DFT results

We ran r2SCAN+rVV10 on BaSrTeSe (space group R3m) and found that its mn* parallel to the (001) plane is 0.39 m0 and its me* along c is 0.40 m0.

We ran r2SCAN+U on Ba3MgW2O9 (space group C2) and found that its electron effective mass me* along the b direction is 0.59 m0 and its effective electron mass at 19° to the [101] direction is 3.1 m0.

We ran r2SCAN on Fr3YF7 (space group Cm) and found that its me* (14° from [100]) is 4.0 m0, its electron effective mass me* along the b direction is 5.0 m0 and its electron effective mass at 14° from c* is 12 m0.

We ran r2SCAN on PbSeO3 (space group P21/m) and found that its electron effective mass me* along the b direction is 0.41 m0, its effective electron mass at 13° to the [101] direction is 0.46 m0 and its effective electron mass at 8° to the [10−1] direction is 1.1 m0.

We ran r2SCAN on RbTmO2 (space group R-3m) and found that its mn* parallel to the (001) plane is 0.53 m0 and its me* along c is 0.66 m0.

We ran r2SCAN+rVV10 on IrH2Cl6 (space group C2/c) and found that its electron effective mass me* along the b direction is 13 m0, its me* (5° from [100]) is 14 m0 and its electron effective mass at 5° from c* is 33 m0.

We ran r2SCAN+rVV10 on TlSnPS4 (space group Pna21) and found that its effective mass of electrons along the crystallographic a axis is 0.60 m0, its electron effective mass me* along the b direction is 0.62 m0 and its me* along c is 0.66 m0.

We ran r2SCAN+rVV10 on Cs2NpSnS4 (space group P2/m) and found that its electron effective mass me* along the b direction is 3.3 m0, its effective mass of electrons in the [10−1] direction is 12 m0 and its effective electron mass at 8° to the [101] direction is 19 m0.